DFT results

Formula  Symmetry  Case  Functional  Sommerfeld coefficient [mJ/(mol K²)]
YCo2Si2  I4/mmm  at the lattice parameters of YAu2Si2  PBEsol+DMFT  26.820